Simulation summary

Ti8NiSn2 [Cm] by r²SCAN -> volume of the conventional unit cell (22 atoms) 379.9 Å³, volume per atom 17.27 Å³
LuLa4 [R-3m, no. 166] by r2SCAN+rVV10 -> volume of the conventional unit cell (hexagonal axes) 530.7 Å³, number of atoms in the cell 15, volume per atom 35.38 Å³